First-principles data

r2SCAN+rVV10 run on bilayer TaSe2Cl2 finished: normal stiffness = 43.6 GPa/nm, shear stiffness = 12.2 GPa/nm, gap between the layers' outermost nuclei = 2.23 Å
r2SCAN+rVV10 run on trigonal CdI₆Pb₂ [P-31m] finished: distance to the next valence band = 0.01 eV